Compound	Symmetry	System	Theory	Remark	Result
TiMnCu4In2	P4/mmm	-	PBEsol+DMFT	-	largest paramagnetic-state d-shell local moment at long times 3.567 μ_B; max. d-shell μ_inst 3.690 μ_B
CaZnOSe	P63mc	-	r²SCAN	-	average second-order on-site IFC of Ca atoms 101 N/m; average second-order on-site IFC of Zn atoms 138 N/m; average second-order on-site IFC of O atoms 149 N/m; average second-order on-site IFC of Se atoms 122 N/m
NiHCl4	P-1	-	r2SCAN+U+rVV10	-	total magnetic moment per atom 0.00 μB per atom
Sc4Ru2GaSn	R-3m	-	r²SCAN	-	real dielectric function ε_1(633 nm) 5.6; ε_2 at 633 nm 12
tetragonal TiAl(110) deposited on orthorhombic Sr3Sn2O7(100)	-	-	r2SCAN+rVV10 with HSE06 band edges	this method failed a lab check: a barrier's change between two metals on one substrate	Schottky barrier to the conduction band -0.20 eV; Schottky barrier to the valence band 4.33 eV
Zn6SeSTe4	I222	-	r²SCAN	-	wavenumber of the lowest-lying optical phonon at the Brillouin zone centre (negative if imaginary) 51.61 cm⁻¹
Gd6NiCl10	P-1	155Gd Mössbauer spectrum	r2SCAN+rVV10	-	average Mössbauer isomer shift (IS) referenced to a source in a matrix of SmPd3 0.52 mm/s
RhAsS4	C2/m	-	r2SCAN+rVV10 shifted to the HSE06 gap	-	RI (long-wavelength limit) 3.40; high-frequency relative permittivity 11.5; RI at 589 nm 4.01; long-wavelength birefringence 0.498; birefringence Δn at 589 nm 1.444; E_onset (direct absorption, α = 1/μm) 1.67 eV
Sc8C3NS4	R-3m	-	r²SCAN	-	450 nm reflectance 34 %; 550 nm reflectance 36 %; 633 nm reflectance 35 %; 650 nm reflectance 34 %
Ti2IrPt	Cmmm	-	r²SCAN	-	unscreened free-electron (Drude) plasma energy 5.20 eV; lowest unscreened intraband plasma energy over electric-field directions 5.11 eV; energy of the lowest-lying plasmon 12.50 eV; α_s (opaque sample) 41 %; T_lum (film thickness 10 nm) 18 %; hyperbolic bandwidth 0.00 eV
La3RhGa3Sn2	P-62m	-	r²SCAN	-	volume per atom 24.9 A^3/atom
Cs2CoS2	Ibam	-	r2SCAN+rVV10	-	EFG tensor eigenvalue V_zz for Cs -5.99 ×10²¹ V/m²; asymmetry parameter of the electric field gradient at Cs 0.23; absolute value of eQV_zz/h at the cesium nucleus 0.497 MHz; highest zero-field quadrupole resonance frequency of the Cs nuclei 0.106 MHz; EFG tensor eigenvalue V_zz for Co -2.47 ×10²¹ V/m²; asymmetry parameter of the electric field gradient at Co 0.45
NiAl7	C2/m	-	PBEsol	-	volume per atom 15.0 A^3/atom
Ba3Al2SnSi	Imm2	-	r²SCAN	-	enthalpy of formation -0.54 eV atom⁻¹
Nd10S19	P42/n	-	r2SCAN shifted to the HSE06 gap	-	RI (long-wavelength limit) 2.76; high-frequency relative permittivity 7.62; RI at 589 nm 3.05; long-wavelength birefringence 0.193; birefringence Δn at 589 nm 0.302; E_onset (direct absorption, α = 1/μm) 2.34 eV
CsAgO	I4/mmm, No. 139	Ag-site Sm	DD-RSH-CAM	further charges may be stable; 4f levels left out	ε(2+/+) − E_v 2.32 eV; E_c − ε(2+/+) 1.99 eV; ε(+/0) − E_v 3.41 eV; E_c − ε(+/0) 0.90 eV
ordered YTe0.25Se0.25S0.5	P2/m	-	r²SCAN	-	unscreened free-electron (Drude) plasma energy 2.75 eV; lowest unscreened intraband plasma energy over electric-field directions 1.58 eV; energy of the lowest-lying plasmon 16.96 eV; localised surface plasmon Q factor (−ε_1/ε_2) for 633 nm light 0.36; α_s (opaque sample) 46 %; T_lum (film thickness 10 nm) 48 %
Sc8CuIn3	P63mc	-	r²SCAN	-	average Bader volume of Sc 14.2 Å³; average Bader volume of Cu 33.3 Å³; average Bader volume of In 39.9 Å³
SrGaAl	P-6m2	-	r²SCAN	-	hyperbolic bandwidth 0.00 eV; average interband ε₂ between 800 and 2500 nm 18
TiTaAl	Pnma	-	r²SCAN	-	plasma energy ħω_p 2.14 eV; RMS Fermi velocity 2.05 ×10⁵ m/s; figure of merit ρ_0λ 23.9 ×10⁻¹⁶ Ω m²; minimum unscreened plasma frequency 1.85 eV; maximum Drude plasma frequency 2.50 eV; electrical resistivity times electron mean free path (ρ·λ) for transport along the best axis 18.5 ×10⁻¹⁶ Ω m²
CsRb3Na2I6	C2/m	-	r2SCAN+rVV10	-	average Cs Bader charge 0.78 e; average Rb Bader charge 0.82 e; average Na Bader charge 0.88 e; average I Bader charge -0.84 e
Cs2Cu3ZrF12	P21/m	-	r2SCAN+U	-	n(F 2p) per atom summed over filled states 5.7; occupied F 2p band center relative to the valence band maximum -2.91 eV
BaOs4Sb12	Im-3	-	r²SCAN	-	real dielectric function ε_1(633 nm) 26; ε_2 at 633 nm 9.4
Ti6TaIn3	P21/m	-	r²SCAN	-	calculated band gap including spin-orbit coupling 0.00 eV
Hf2FeCu	P4/mmm	-	HISS	-	elastic constant C13 114.0 GPa; elastic constant C33 245.8 GPa; elastic constant C44 105.6 GPa; Poisson's ratio (Voigt–Reuss–Hill average) 0.249; longitudinal sound velocity v_l (polycrystalline) 4.812 km/s; transverse elastic wave velocity in the polycrystal 2.781 km/s
YPdIn2	Cmcm	-	r²SCAN	-	DOS at the Fermi level 0.40 per eV per atom
SrPt5Ge3	Cmcm	-	r²SCAN	-	450 nm reflectance 47 %; 550 nm reflectance 50 %; 633 nm reflectance 53 %; 650 nm reflectance 53 %
BaPO3F	P21/c	-	r²SCAN	-	conduction-band effective mass at 2° from [101] 0.47 m_0; conduction-band effective mass along b 0.50 m_0; conduction-band effective mass at 3° from [10−1] 0.51 m_0
Bi12GeO20	I23	on the r2SCAN structure	r2SCAN0	-	calculated minimum vertical gap between the valence and conduction bands 4.97 eV
GeTeH2	Cm	-	r2SCAN+rVV10	doubtful: two programs disagree under rev-vdW-DF2	c-axis lattice parameter 7.836 Å
YbFe2Ge2	I4/mmm	-	r²SCAN	-	450 nm reflectance 37 %; 550 nm reflectance 48 %; 633 nm reflectance 49 %; 650 nm reflectance 48 %
cubic PtAl(100) deposited on orthorhombic InPO4(011)	-	-	r2SCAN+rVV10	-	minimum distance across the interface d_min 1.79 Å; interfacial dipole energy -1.33 eV